First-principles data

## Mn₂Te₃ (R3̄c, #167)
DFT (LDA) results
magnetic moment: 0.00 μB per formula unit

## Sb₂TeSe₂ (R3m, #160)
rev-vdW-DF2 results
net moment: 0.00 μB/formula unit

## LiTl₁₁Pa₄F₃₂ (Pm, #6)
PBE0 results
magnetic moment: 0.00 μB per formula unit

## Ra₂CdAs₂ (Ibam, #72)
r2SCAN+rVV10 results
net moment: 0.00 μB/formula unit

## Ac₃SnSe₂ (P3̄m1, #164)
r2SCAN+rVV10 results
total magnetic moment: 0.00 μB/formula unit

## C₁₆H₁₈CuN₄O₁₂ (P1̄, #2)
r2SCAN+rVV10 results
net magnetic moment: 1.00 μB/formula unit

## InHf29N40 (C2/m)
DFT-r2SCAN results
magnetic moment per formula unit: 0.00 μB

## ThMg2Sn2 (P-3m1)
r2SCAN+rVV10 results
net magnetic moment: 0.00 μB per formula unit

## B2 ScAl (Pm-3m)
DFT-r2SCAN results
magnetic moment: 0.00 μB per formula unit

## Au₈Ge₅P₁₁ (P1, #1)
DFT-r2SCAN results
magnetic moment: 0.00 μB per formula unit

## ThSbN (I4/mmm, #139)
r2SCAN+rVV10 results
total magnetization per formula unit: 0.00 μ_B

## CsYMnCl6 (P-31m)
BLYP results
remark: another spin order may be lower
total magnetization per formula unit: 5.00 μ_B

## BaVAg₆ (Pm, #6)
DFT-r2SCAN results
net moment: 0.03 μB/formula unit

## BaSnS₂ (R3̄m, #166)
r2SCAN+rVV10 results
total spin moment: 0.00 μB per formula unit

## Sr20Ag33 (Immm)
r2SCAN+rVV10 results
total spin moment per formula unit: 0.00 μB

## Ge₂Sb₂Se₇ (Cmcm, #63)
r2SCAN+rVV10 results
total spin moment: 0.00 μB/formula unit

## La3NdTe4Cl4 (Pmm2)
DFT-PBEsol results
remark: another spin order may be lower
net magnetic moment: 3.00 μB/formula unit

## Zn₂OH(OH) (Cmc2₁, #36)
DFT-r2SCAN results
total spin moment: 0.00 μB per formula unit

## Ca5FePb3 (P63/mcm)
DFT-r2SCAN results
M_tot: 0.00 μB per formula unit

## Ca₂Sc₂O₅ (P3̄m1, #164)
r2SCAN+rVV10 results
total magnetization per formula unit: 0.00 μ_B

## Ra2CaBr6 (P-62m)
r2SCAN+rVV10 results
total spin moment per formula unit: 0.00 μB

## Ti₂Mo₅Co (Pmmm, #47)
DFT-HSE06 results
remark: another spin order may be lower
net moment per formula unit: 1.18 μB

## VFe (Pm-3m)
PBEsol+SOC results
net moment per formula unit: 0.85 μB

## Sr₂SnO₄ (Pbam, #55)
DFT-r2SCAN results
net magnetic moment: 0.00 μB/formula unit